Calculated properties

At the r2SCAN+rVV10 level, Hg3Tl4S2 (space group C2/m) shows a plasma energy of 1.62 eV, an rms Fermi velocity ⟨v_F²⟩^(1/2) of 5.02 ×10⁵ m/s, a product of electrical resistivity ρ and carrier mean free path λ of 102 ×10⁻¹⁶ Ω m², an ω_p,min of 1.44 eV, a largest principal plasma frequency of 1.83 eV and a product of bulk resistivity and mean free path (ρ_0λ) along the optimal axis of 87.4 ×10⁻¹⁶ Ω m².